DFT results

r2SCAN meta-GGA run on Ca₂Mn₂Ni₁₅ in R-3m, #166 finished: net moment = 16.33 μB/formula unit
r2SCAN+rVV10 run on PbClF in P31m, #157 finished: net moment = 0.00 μB/formula unit
DFT-LDA run on WNi₃ in R-3m, #166 finished: net moment = 0.00 μB/formula unit
r2SCAN+rVV10 run on NiBi₄ in P4/nbm, #125 finished: net moment = 0.00 μB/formula unit
r2SCAN meta-GGA run on Ni2SnTe2Se in P21 finished: net moment = 0.00 μB/formula unit
r2SCAN+rVV10 run on Zr3RhO in Cmcm finished: net moment = 0.00 μB/formula unit
DFT-LDA run on γ-MnO₂ in C2/m, #12 (remark: not the ground state) finished: net moment = 3.0 μB/formula unit
r2SCAN+rVV10 run on K₂PdPb₄ in I4/mcm, #140 finished: net moment = 0.00 μB/formula unit